Simulation summary

We ran vdW-DF3-opt2 on YNiAlGa (Cmc21) and found that its cell volume (16 atoms) is 275.2 Å³. We ran GGA-PBE on HfTiCu<sub>2</sub>Ge<sub>2</sub> (No. 107) and found that its conventional cell volume is 188.7 Å³, its number of atoms in the cell is 12 and its volume per atom is 15.72 Å³. We ran r²SCANh on ZnSn<sub>2</sub>O<sub>5</sub> (No. 63) and found that its unit cell volume is 413.8 Å³, its number of formula units Z is 4 and its volume per atom is 12.93 Å³. We ran r²SCAN on ZrTa<sub>3</sub>N<sub>6</sub> (No. 206) and found that its unit cell volume is 953.6 Å³ and its number of formula units Z is 8.